Simulation summary

formula; space group; case; theory; result
Mg2HfO4; No. 12; -2.25% biaxial strain in the (100) plane, other dimensions held; r²SCAN; "mean distance to the nearest neighbour 1.948 Å; shortest distance from Mg to its first shell of neighbours 1.918 Å; longest distance from Mg to its first shell of neighbours 1.992 Å"
NbSn2S6; No. 148; isolated sheet, 2 layers; r²SCAN+D3(BJ); "mean distance to the nearest neighbour 2.466 Å; height between the outermost atoms 8.695 Å; mean spacing of the layers 5.846 Å"
Sr2LaFeO6; No. 225; on the lattice of Ba2LaFeO6; HSE06; "mean distance to the nearest neighbour 2.130 Å; mean distance from the Sr site to its 12 nearest neighbours 2.969 Å"
Cu2SnS3(010) surface; No. 44; 5.7 Å film; r²SCAN; "mean distance to the nearest neighbour 2.260 Å; distance between the film's outermost nuclei 4.169 Å; shortest distance between two atoms 2.231 Å"